Simulation summary

Crystal & Symmetry & Method & Remark & Alloy formation enthalpy from the C2/m parent compounds LiH3O2 and LiH3S2 [meV/atom] \\
\hline
LiH3SO & #12 & HSE06+D3 & doubtful: the cell and its end members may not have kept one structure & 87.34 \\